First-principles data

r²SCAN predicts that Al₁₇CuBa₇Se₃₂ (space group P1, no. 1) has a unit cell volume of 1630 Å³ and a number of formula units Z of 1. r²SCAN gives NbScO₃ (space group Pbca, no. 61) a volume of the unit cell of 485.6 Å³, a number of formula units Z of 8 and a volume per atom of 12.14 Å³. OFR2 gives La2YLuO6 (space group R3) a cell volume V (hexagonal axes, 30 atoms) of 463.1 Å³ and a volume per atom of 15.44 Å³. vdW-DF-cx gives LuYO₃ (space group I4/mcm, no. 140) a unit-cell volume of 274.2 Å³, a number of atoms in the cell of 20 and a volume per atom of 13.71 Å³. r2SCAN+U gives UBe₂CsCl₈ (space group R-3, no. 148) a volume of the conventional unit cell (hexagonal axes) of 992.5 Å³ and a number of atoms in the cell of 36. PBEsol predicts that NpSbS (space group P4/nmm, no. 129) has a volume of the conventional unit cell (Z = 2) of 132.7 Å³ and a volume per atom of 22.11 Å³. r²SCAN predicts that VMnLa₂O₆ (space group P2₁/c, no. 14) has a unit-cell volume (20 atoms) of 246.8 Å³. r2SCAN+rVV10 gives La₂SiAt₂ (space group P-3m1, no. 164) a conventional cell volume (Z = 1) of 194.4 Å³. MACE-MPA-0 (machine-learned potential) gives NbWTa (space group Amm2, no. 38) a unit cell volume of 210.1 Å³ and a number of formula units Z of 4. r²SCAN predicts that RhFeBaP₂ (space group I-4m2, no. 119) has a unit cell volume (10 atoms) of 189.1 Å³ and a volume per atom of 18.91 Å³. revTPSS predicts that Hf₃Ge (space group P4₂/n, no. 86) has a volume of the unit cell (Z = 8) of 631.7 Å³. PBEsol predicts that MgZnCd2Te4 (space group Cm) has a unit-cell volume (16 atoms) of 516.8 Å³. MACE-MPA-0 (machine-learned potential) predicts that GaTlSeTe (space group P4/mbm, no. 127) has a cell volume V of 488.6 Å³ and a number of atoms in the cell of 16. HSE06 gives Nb₂Ti₃Cu₂O₁₂ (space group P-1, no. 2) a volume of the conventional unit cell (38 atoms) of 466.6 Å³. HSE06+D3(BJ) gives C₁₀H₆F₂AuI₄N₂ (space group P-1, no. 2) a unit cell volume of 416.8 Å³ and a number of atoms in the cell of 25. r²SCAN gives Ca12Ga11Si12AsN36 (space group P1) a unit-cell volume of 872.6 Å³ and a number of formula units Z of 1.